[r2SCAN with spin-orbit coupling in second variation] MgMnFeOsO6 [R3]: orbital magnetic moment of the most magnetic atom (r2SCAN) = 0.016 Bohr magnetons
[r2SCAN with spin-orbit coupling in second variation] Rb3CrI5Cl [Amm2]: orbital magnetic moment of the most magnetic atom (r2SCAN) = 0.070 Bohr magnetons
[r2SCAN with spin-orbit coupling in second variation] FeSbO3 [P4mm]: orbital magnetic moment of the most magnetic atom (r2SCAN) = 0.015 Bohr magnetons
[r2SCAN with spin-orbit coupling in second variation] bismuth ferrite (BiFeO3) [P4mm]: orbital magnetic moment of the most magnetic atom (r2SCAN) = 0.015 Bohr magnetons
[r2SCAN with spin-orbit coupling in second variation] L12 FePt3: orbital magnetic moment of the most magnetic atom (r2SCAN) = 0.039 Bohr magnetons
[r2SCAN with spin-orbit coupling in second variation] cobalt monophosphide (CoP) [Pnma]: orbital magnetic moment of the most magnetic atom (r2SCAN) = 0.002 Bohr magnetons
[r2SCAN with spin-orbit coupling in second variation] W2Fe3Si [P6_3/mmc]: orbital magnetic moment of the most magnetic atom (r2SCAN) = 0.105 Bohr magnetons